compound, theory, result
"Fm-3m KCl(100) on Pn-3m Cu2O(110), fit 3", r2SCAN+rVV10 with HSE06 band edges, barrier height for holes going from KCl to Cu2O -2.82 eV; barrier height for electrons going from Cu2O to KCl 1.82 eV
orthorhombic MgSiN2(100)/orthorhombic PbZrO3(100) junction, r2SCAN+rVV10 with HSE06 band edges, barrier height for holes going from MgSiN2 to PbZrO3 -0.41 eV; barrier height for electrons going from PbZrO3 to MgSiN2 1.64 eV
cubic SrO(100)/cubic NbRuSb(110) junction, r2SCAN+rVV10 with HSE06 band edges, barrier height for holes going from SrO to NbRuSb -3.07 eV; barrier height for electrons going from NbRuSb to SrO 0.711 eV
orthorhombic BaI2(100)/hexagonal ZnO(11-20) junction, r2SCAN+rVV10 with HSE06 band edges, barrier height for holes going from BaI2 to ZnO 0.602 eV; barrier height for electrons going from ZnO to BaI2 1.98 eV